First-principles data

- MgZr3 in Cmcm: GAM volume of the conventional unit cell 370.0 Å³, number of formula units Z 4, volume per atom 23.12 Å³
- rhombohedral Sc3Co7Al2 in R-3m: DFT (r2SCAN) volume of the conventional unit cell (hexagonal axes, 36 atoms) 496.4 Å³, volume per atom 13.79 Å³
- tetragonal MgO in P42/mnm: PET-MAD-S 1.6 (machine-learned potential) volume of the conventional unit cell 98.92 Å³, number of formula units Z 4
- CuFeHf2O6 in P-31m: r2SCAN+U volume of the conventional unit cell (10 atoms) 128.2 Å³
- tetragonal YScN2 in P4/mmm: LAK volume of the conventional unit cell (4 atoms) 53.91 Å³, volume per atom 13.48 Å³
- rhombohedral NaAcSe2 in R-3m: r2SCAN+rVV10 volume of the conventional unit cell (hexagonal axes) 359.9 Å³, number of atoms in the cell 12
- rhombohedral Cu2MgTe2 in R-3m: optB86b-vdW volume of the conventional unit cell (hexagonal axes) 331.2 Å³, number of atoms in the cell 15
- monoclinic CaRhO3 in P21/m: DFT (r2SCAN) volume of the conventional unit cell (Z = 6) 334.5 Å³
- trigonal GeS in P3m1: r2SCAN+rVV10 volume of the conventional unit cell 90.40 Å³, number of formula units Z 2
- Ca3AgGa3Sn2 in P-62m: MACE-MPA-0 (machine-learned potential) volume of the conventional unit cell (Z = 1) 217.9 Å³
- tetragonal Fe4PdPt3 in I4/mmm: DFT (r2SCAN) volume of the conventional unit cell (16 atoms) 221.7 Å³
- orthorhombic KCaI3 in Cmcm: mBEEF volume of the conventional unit cell 849.0 Å³, number of formula units Z 4
- PtCo2NiIrAl5 in Cm: MACE-MPA-0 (machine-learned potential) volume of the conventional unit cell 511.4 Å³, number of atoms in the cell 40
- SrCoPdO6 in P312: DFT (r2SCAN) volume of the conventional unit cell (Z = 1) 117.5 Å³
- trigonal Sc4MgSi2 in P31m: DFT (r2SCAN) volume of the conventional unit cell (63 atoms) 1345 Å³
- orthorhombic RbPbF3 in Pna21: DFT (r2SCAN) volume of the conventional unit cell 409.4 Å³, number of atoms in the cell 20